Computed values

- CsAlCl4 (Pnma): HSE06 hybrid DFT calculated direct gap Eg^dir 6.98 eV, calculated E_gap with SO coupling 6.97 eV
- Mg3Zn2In5N5S5 (Pmc2_1, #26): HSE06 hybrid DFT calculated direct gap Eg^dir 1.52 eV, calculated E_gap with SO coupling 1.52 eV
- RbTiSn2Cl8 (P-1, #2): HSE06 hybrid DFT calculated direct gap Eg^dir 2.78 eV, calculated E_gap with SO coupling 2.75 eV
- NaV2O4 (C2/c, #15): r2SCAN0 calculated direct gap Eg^dir 2.24 eV
- MnFe2F8 (I-42m, #121): HSE06 hybrid DFT calculated direct gap Eg^dir 3.48 eV
- Na4MoSe5 (P-1): r2SCAN meta-GGA calculated direct gap Eg^dir 0.44 eV
- Cs2WSCl5 (I4mm): HSE06 hybrid DFT calculated direct gap Eg^dir 2.04 eV
- CsRb2CdCl5 (I4/mcm): HSE06 hybrid DFT calculated direct gap Eg^dir 4.88 eV, calculated E_gap with SO coupling 4.83 eV
- C4H8Cl2N8Zn (P-1): r2SCAN+rVV10 calculated direct gap Eg^dir 4.99 eV
- Ca2MnCl6 (Pnnm): HSE06 hybrid DFT calculated direct gap Eg^dir 5.92 eV
- YAlSe3 (Pm, #6): HSE06 hybrid DFT calculated direct gap Eg^dir 2.48 eV, calculated E_gap with SO coupling 2.37 eV
- PrVO3 (P2_1/c, #14): HSE06 hybrid DFT (remark: 4f levels left out) calculated direct gap Eg^dir 2.90 eV
- BiGaO4 (Cmmm): HSE06 hybrid DFT calculated direct gap Eg^dir 0.85 eV, calculated E_gap with SO coupling 0.90 eV, calculated direct gap Eg,dir with spin-orbit coupling included 0.90 eV
- Cs2TlZn2F7 (I4/mmm, #139): HSE06 hybrid DFT calculated direct gap Eg^dir 5.92 eV, calculated E_gap with SO coupling 5.48 eV, calculated direct gap Eg,dir with spin-orbit coupling included 5.69 eV
- Sr3NbAs3O (Pnma, #62): r2SCAN+rVV10 calculated direct gap Eg^dir 1.50 eV
- AgZn2BO4 (I-42m, #121): HSE06 hybrid DFT calculated direct gap Eg^dir 3.11 eV